Crystal; Symmetry; System; Theory; Remark; Result
Ta5Nb2Co6; R-3m; -; DFT-r2SCAN; -; average volume per atom 14.2 A^3/atom
Sr2CaBi2; P-3m1; mobile holes (h⁺); HSE06+SOC; -; "maximum power factor per unit relaxation time (PF/τ) at 300 K 4.8 ×10¹⁰ W/(m K² s); maximum power factor per unit relaxation time (PF/τ) at 600 K 12 ×10¹⁰ W/(m K² s); maximum power factor per unit relaxation time (PF/τ) at 900 K 19 ×10¹⁰ W/(m K² s)"
Sc2Zn2In; P4/mbm; -; DFT-r2SCAN; metallic, and in good metals electrons carry most of the heat; "bulk/shear modulus ratio 2.02; speed of longitudinal sound waves 4.77 km/s; transverse speed of sound 2.61 km/s; mean sound velocity vm 2.91 km/s; T_Debye 323 K; minimum lattice thermal conductivity κ_min 0.77 W/(m·K)"
ordered In0.5Ga0.5As; Cm; -; DFT-r2SCAN; -; frequency of the lowest Γ-point optical mode (negative values denote imaginary frequencies) 43.24 1/cm
ZnMn3(P2O7)2; P21/c; -; r2SCAN+U; -; "mean Bader charge on zinc atoms 1.48 e; mean Bader charge on manganese atoms 1.61 e; mean Bader charge on phosphorus atoms 3.88 e; mean Bader charge on oxygen atoms -1.56 e"
SnTa2O6; C2/c; -; DFT-r2SCAN; -; "nearest-neighbour bond length d(Ta–O) 1.87 Å; nearest-neighbour bond length d(Sn–O) 2.16 Å"
IrPTe; P213; -; PET-MAD-S 1.6 (machine-learned potential); -; "shear modulus (VRH average) 100.3 GPa; aggregate Young's modulus Y (VRH) 244.6 GPa; c11 308.9 GPa; c12 63.15 GPa; c44 87.57 GPa; νH 0.219"
ordered Mg0.75Zn0.25Ge0.5Si0.5O3; P1; -; LAK; -; formation enthalpy -2.61 eV per atom
YScCu3; Cmcm; -; DFT-r2SCAN; -; "optical reflectivity R at 450 nm 38 %; optical reflectivity R at 550 nm 66 %; optical reflectivity R at 633 nm 73 %; optical reflectivity R at 650 nm 74 %"
MgCu2SnSe4(110) surface; Pmn21; 10.6 Å film; DFT-PBEsol; -; VBM depth below vacuum 4.96 eV
TaS2I2; P-1; -; r2SCAN+rVV10; -; "mean Bader charge on tantalum atoms 1.73 e; mean Bader charge on sulfur atoms -0.41 e; mean Bader charge on iodine atoms -0.45 e"
MgAgIn; I4mm; -; DFT-r2SCAN; -; "wavelength at the reflectance minimum 670 nm; reflectivity at the dip 69 %"